Calculations on Ir2RhPt12 (I4/m) with PET-OMat-S (machine-learned potential) yield a volume of the unit cell (30 atoms) of 460.7 Å³. Calculations on hexagonal Sc3In with vdW-DF2 yield a unit cell volume of 192.9 Å³ and a number of atoms in the cell of 8. With r2SCAN, we obtain for BaRh6Ge3Si (P-6m2) a unit cell volume (11 atoms) of 174.0 Å³ and a volume per atom of 15.82 Å³. Calculations on LiGaO2 (lithium metagallate) (Cmc21) with r2SCAN+U yield a unit cell volume (Z = 4) of 144.2 Å³. With r2SCAN, we obtain for YMgFe2 (P4mm) a unit cell volume (Z = 3) of 243.7 Å³. Calculations on SbSeI (antimony selenide iodide) (Pnma) with BEEF-vdW yield a unit cell volume (12 atoms) of 439.7 Å³. With rev-vdW-DF2, we obtain for MoP2S2 (P3m1) a unit-cell volume (5 atoms) of 95.40 Å³ and a volume per atom of 19.08 Å³. With r2SCAN+rVV10, we obtain for Zn12Sb2S15 (Cm) a volume of the conventional unit cell of 1217 Å³ and a number of formula units Z of 2. Calculations on SrGdCrO4 (I4mm) with r2SCAN+U yield a conventional cell volume (14 atoms) of 177.4 Å³ and a volume per atom of 12.67 Å³. Calculations on MnFe2PtCo8 (Pmm2) with PET-OMat-S (machine-learned potential) yield a unit cell volume (12 atoms) of 137.9 Å³. With r2SCAN, we obtain for WRu4 (I4/m) a unit-cell volume (Z = 2) of 140.9 Å³ and a volume per atom of 14.09 Å³. With PW91, we obtain for TaIn (Pm-3m) a conventional cell volume of 39.19 Å³ and a number of atoms in the cell of 2. With r2SCAN, we obtain for HfTiNS (R3m) a volume of the conventional unit cell (hexagonal axes, Z = 3) of 159.2 Å³. Calculations on Cs2Na2HgAs2 (R-3m) with LDA yield a conventional cell volume (hexagonal axes, 21 atoms) of 709.8 Å³ and a volume per atom of 33.80 Å³. Calculations on Cs2Na3LiF6 (C2) with LDA yield a volume of the conventional unit cell of 358.9 Å³, a number of formula units Z of 2 and a volume per atom of 14.95 Å³. With MS2, we obtain for BaSrRhH5 (Imm2) a unit-cell volume (Z = 2) of 238.5 Å³. Calculations on BaCaSn2O6 (Amm2) with PBEsol yield a unit cell volume of 271.8 Å³, a number of formula units Z of 2 and a volume per atom of 13.59 Å³. With r2SCAN, we obtain for G-phase Ta6Ni16Ge7 a volume of the conventional unit cell of 1453 Å³, a number of atoms in the cell of 116 and a volume per atom of 12.53 Å³. Calculations on VPtTe4 (P2/m) with PBE+D3(BJ) yield a unit-cell volume (Z = 1) of 148.2 Å³. With r2SCAN, we obtain for Ge2SeTe (Cm) a cell volume of 206.6 Å³, a number of formula units Z of 2 and a volume per atom of 25.83 Å³. With r2SCAN, we obtain for BaSnAs2 (I-42d) a unit-cell volume of 509.4 Å³ and a number of atoms in the cell of 16. With r2SCAN, we obtain for SrIr3O6 (C2/m) a conventional cell volume (Z = 2) of 283.8 Å³ and a volume per atom of 14.19 Å³. Calculations on CaHF (calcium fluoride hydride) (P-62m) with r2SCAN yield a cell volume of 111.3 Å³, a number of atoms in the cell of 9 and a volume per atom of 12.37 Å³. Calculations on Sr2AlGe2 (C2/m) with r2SCAN yield a cell volume (Z = 4) of 543.2 Å³. Calculations on Heusler ZrAu2In (Fm-3m) with PBEsol yield a volume of the conventional unit cell of 303.1 Å³ and a number of formula units Z of 4. Calculations on Pd2AuCu3 (P4/mmm) with r2SCAN yield a unit cell volume (6 atoms) of 81.74 Å³ and a volume per atom of 13.62 Å³. With MACE-MPA-0 (machine-learned potential), we obtain for M-yttrium orthotantalate (C2/c) a unit cell volume (Z = 4) of 304.0 Å³. With PW91, we obtain for Ag3Au3Sn2 (R3m) a conventional cell volume (hexagonal axes) of 480.2 Å³ and a number of formula units Z of 3. Calculations on Ga4Sb3P (P-43m) with PET-OMAD-S (machine-learned potential) yield a cell volume (8 atoms) of 209.3 Å³ and a volume per atom of 26.17 Å³. Calculations on TlSe-type InGaSe2 with HSE06 yield a unit cell volume of 420.6 Å³ and a number of formula units Z of 4. Calculations on MoGeC2 (P3m1) with MACE-MPA-0 (machine-learned potential) yield a unit cell volume of 97.53 Å³ and a number of atoms in the cell of 8. Calculations on Sc2FePt (P4/mmm) with r2SCAN+rVV10 yield a volume of the unit cell of 64.06 Å³ and a number of atoms in the cell of 4.